First-principles data

[r²SCAN] BaO [P63/m]: cell volume V (Z = 6) = 382.8 Å³, volume per atom = 31.90 Å³
[r²SCAN] InMg5 [P-62m]: cell volume V = 134.8 Å³, number of formula units Z = 1
[r²SCAN] GePdRu3Si3 [Pm]: cell volume V = 112.2 Å³, number of atoms in the cell = 8
[MACE-MPA-0 (machine-learned potential)] γ-Ca2O4Si [Pnma]: cell volume V = 396.5 Å³, number of formula units Z = 4
[MACE-MPA-0 (machine-learned potential)] BeMgSe4Zn2 [I-42m]: cell volume V (Z = 2) = 364.2 Å³, volume per atom = 22.76 Å³
[vdW-DF-cx+U] KGdTe2 [R-3m]: cell volume V (hexagonal axes, Z = 3) = 423.2 Å³
[GGA-PBEsol] Ir2MnPt [Pmmm]: cell volume V (4 atoms) = 54.75 Å³
[r²SCAN+rVV10] Cl6HgZn2 [P1]: cell volume V = 237.0 Å³, number of atoms in the cell = 9, volume per atom = 26.33 Å³